With r2SCAN+rVV10, we obtain for Nb2RhSe6 [C2/m] a mean Bader effective charge QB of Rh of 0.11 e, a mean Bader effective charge QB of Nb of 1.64 e and a mean Bader effective charge QB of Se of -0.57 e.
Calculations on ScNi4As2 [P42/mnm] with DFT (r2SCAN) yield a CIE 1976 lightness of 74, a CIELAB red-green coordinate a* of 3, a yellowness (b*) of 1 and a CIELAB chroma C* of 3.